DFT-r2SCAN gives Au₅Cu₄Ta in P4/mmm a volume per atom of 15.1 A^3/atom.